Q: What does r2SCAN give for Hg2NiNb2O8 in #15 (remark: another spin order may be lower)?
A: The total magnetic moment per formula unit is 2.00 μB.

Q: What does GAM give for HfMnCu4Ga2 in P4/mmm (remark: another spin order may be lower)?
A: The total magnetic moment per formula unit is 4.11 μB.

Task: estimate the r2SCAN+U result for BaCr2Nb2O11 in #5.
Answer: total magnetic moment per formula unit 0.00 μB

Task: estimate the r2SCAN result for Cs6PtBi in #225.
Answer: total magnetic moment per formula unit 0.00 μB

Q: What does r2SCAN give for Ti2NiSi2 in #12?
A: The total magnetic moment per formula unit is 0.00 μB.

Q: What does r2SCAN give for cubic Ba2YTaO6?
A: The total magnetic moment per formula unit is 0.00 μB.

Q: What does HISS give for Y5ScFe2O2 in #38 (remark: another spin order may be lower)?
A: The total magnetic moment per formula unit is 3.51 μB.

Task: estimate the r2SCAN+rVV10 result for Fe2Pt in #155 (remark: another spin order may be lower).
Answer: total magnetic moment per formula unit 6.03 μB

Task: estimate the r2SCAN+rVV10 result for KPtIn in #14.
Answer: total magnetic moment per formula unit 0.00 μB

Q: What does r2SCAN give for CdZn2TeIBr3 in #156?
A: The total magnetic moment per formula unit is 0.00 μB.

Q: What does r2SCAN give for ThIrGa3 in #107?
A: The total magnetic moment per formula unit is 0.00 μB.

Task: estimate the PBEsol result for MgMnF4 in #15 (remark: other calculations of this phase find no net moment).
Answer: total magnetic moment per formula unit 5.00 μB

Q: What does r2SCAN+U give for MgNiSiO4 in #62?
A: The total magnetic moment per formula unit is 0.00 μB.

Task: estimate the PBE result for KBaSb in #62.
Answer: total magnetic moment per formula unit 0.00 μB

Task: estimate the r2SCAN result for Mo5Cr in Cmmm.
Answer: total magnetic moment per formula unit 0.30 μB

Task: estimate the r2SCAN result for BaLa3 in P4/mmm.
Answer: total magnetic moment per formula unit 0.00 μB

Q: What does r2SCAN+rVV10 give for Cu2HgSnTe4 in #31?
A: The total magnetic moment per formula unit is 0.00 μB.

Task: estimate the r2SCAN result for ε-Ti2N.
Answer: total magnetic moment per formula unit 0.00 μB

Task: estimate the r2SCAN result for Ni4Pd3Cu in P4mm (remark: the magnetic order is undecided).
Answer: total magnetic moment per formula unit 3.39 μB

Q: What does r2SCAN give for TiFeGe2 in #55?
A: The total magnetic moment per formula unit is 0.00 μB.

Task: estimate the SCAN result for Ba4ScCrW2O12 in #166.
Answer: total magnetic moment per formula unit 1.0 μB

Task: estimate the LAK result for MnFePtCo5 in #47 (remark: another spin order may be lower).
Answer: total magnetic moment per formula unit 16.17 μB

Q: What does r2SCAN+rVV10 give for KHf2GeTe2 in #164?
A: The total magnetic moment per formula unit is 0.00 μB.

Q: What does GAM give for MnPt5Ni6 in Cmmm?
A: The total magnetic moment per formula unit is 9.68 μB.

Task: estimate the r2SCAN result for ScPt2Pb in Fm-3m.
Answer: total magnetic moment per formula unit 0.00 μB

Q: What does r2SCAN give for NiPtTe2 in #166?
A: The total magnetic moment per formula unit is 0.00 μB.

Task: estimate the r2SCAN result for Cs4K3GaAs2 in #12.
Answer: total magnetic moment per formula unit 0.00 μB

Task: estimate the PBEsol result for MnAl in #63 (remark: another spin order may be lower).
Answer: total magnetic moment per formula unit 2.34 μB

Task: estimate the r2SCAN result for Pb8Zr6TaMoO24 in #146 (remark: the magnetic order is undecided).
Answer: total magnetic moment per formula unit 3.00 μB

Q: What does r2SCAN give for GdBi3O6 in P-4 (remark: the magnetic order is undecided)?
A: The total magnetic moment per formula unit is 0.00 μB.

Q: What does HSE06+D3 give for NaSbTe2 in #166?
A: The total magnetic moment per formula unit is 0.00 μB.

Q: What does revPBE give for MgCr2O4 in #227 (remark: in its own antiferromagnetic order)?
A: The total magnetic moment per formula unit is 0.00 μB.